amorphous Hf0.65Ba0.35O0.99N0.44 / DFT-r2SCAN (remark: a learned potential made the glass) / low-frequency dielectric constant 17.8
amorphous Ta2O5-GeO2-TiO2-HfO2 (molar ratio 44.9:24.6:18.8:11.6) / DFT-r2SCAN (remark: a learned potential made the glass) / low-frequency dielectric constant 15.474